Calculated properties

1. Ir$_2$CrSr$_3$O$_9$ (P4/mmm, tetragonal), double counting: following, kelvin: 600: PBEsol+DMFT at 600 K magnetic ions' share of the states at the poorer edge of the gap by DMFT, taken as 0 if there is no gap or a wide band sets it 0.0 %
2. Mn$_2$CaSi$_2$ (I4/mmm, tetragonal), double counting: fixed, kelvin: 600: PBEsol+DMFT at 600 K with a fixed double counting magnetic ions' share of the states at the poorer edge of the gap by DMFT, taken as 0 if there is no gap or a wide band sets it 0.0 %
3. LiCu4FeO8 (F-43m), double counting: following, kelvin: 600: PBEsol+DMFT at 600 K magnetic ions' share of the states at the poorer edge of the gap by DMFT, taken as 0 if there is no gap or a wide band sets it 36 %
4. MnO$_2$H (Cm, monoclinic), double counting: following, kelvin: 600: PBEsol+DMFT at 600 K magnetic ions' share of the states at the poorer edge of the gap by DMFT, taken as 0 if there is no gap or a wide band sets it 65 %
5. FeLi$_2$O$_3$ (Cc, monoclinic), double counting: following, kelvin: 600: PBEsol+DMFT at 600 K magnetic ions' share of the states at the poorer edge of the gap by DMFT, taken as 0 if there is no gap or a wide band sets it 42 %
6. MnLaI (P$\bar{3}$m1, trigonal), double counting: following, kelvin: 600: PBEsol+DMFT at 600 K magnetic ions' share of the states at the poorer edge of the gap by DMFT, taken as 0 if there is no gap or a wide band sets it 0.0 %
7. La2Co2O3Se2 (I4/mmm), double counting: following, kelvin: 600: PBEsol+DMFT at 600 K magnetic ions' share of the states at the poorer edge of the gap by DMFT, taken as 0 if there is no gap or a wide band sets it 72 %
8. Ni$_6$Fe$_2$LiGe$_4$ (P6/mmm, hexagonal), double counting: fixed, kelvin: 600: PBEsol+DMFT at 600 K with a fixed double counting magnetic ions' share of the states at the poorer edge of the gap by DMFT, taken as 0 if there is no gap or a wide band sets it 0.0 %
9. MnTi$_4$Si$_3$ (I4/mcm, tetragonal), double counting: fixed, kelvin: 600: PBEsol+DMFT at 600 K with a fixed double counting magnetic ions' share of the states at the poorer edge of the gap by DMFT, taken as 0 if there is no gap or a wide band sets it 0.0 %
10. Cr$_3$AlLi$_4$O$_8$ (P2/m, monoclinic): PBEsol+DMFT at 600 K magnetic ions' share of the states at the poorer edge of the gap by DMFT, taken as 0 if there is no gap or a wide band sets it 79 %, mean lasting moment of the Cr atoms by DMFT 2.9 μB
11. zinc blende CoO: PBEsol+DMFT at 600 K magnetic ions' share of the states at the poorer edge of the gap by DMFT, taken as 0 if there is no gap or a wide band sets it 0.0 %, mean lasting moment of the Co atoms by DMFT 2.8 μB
12. Co7Ge (Im-3m), double counting: fixed, kelvin: 1200: PBEsol+DMFT at 1200 K with a fixed double counting magnetic ions' share of the states at the poorer edge of the gap by DMFT, taken as 0 if there is no gap or a wide band sets it 0.0 %